At the DFT-r2SCAN level, NbRuRhGe (space group I$\bar{4}$m2, No. 119) shows a first-neighbor distance r(Nb–Rh) of 2.72 Å, a first-neighbor distance r(Nb–Ru) of 2.72 Å and a first-neighbor distance r(Ru–Ge) of 2.72 Å.
At the r2SCAN+rVV10 level, Rb$_2$YBiS$_4$ (space group P2/m, No. 10) shows a first-neighbor distance r(Y–S) of 2.77 Å, a first-neighbor distance r(Bi–S) of 2.84 Å and a first-neighbor distance r(Rb–S) of 3.27 Å.
At the DFT-r2SCAN level, Ti$_2$Ni$_2$Ir$_2$ZnAl (space group P$\bar{4}$m2, No. 115) shows a first-neighbor distance r(Ir–Al) of 2.59 Å, a first-neighbor distance r(Ti–Ir) of 2.59 Å, a first-neighbor distance r(Ni–Zn) of 2.61 Å and a first-neighbor distance r(Ti–Ni) of 2.61 Å.
According to r2SCAN+U, CuV$_2$(PO$_4$)$_3$ (space group C2, No. 5) has a first-neighbor distance r(P–O) of 1.51 Å, a first-neighbor distance r(V–O) of 1.86 Å and a first-neighbor distance r(Cu–O) of 2.09 Å.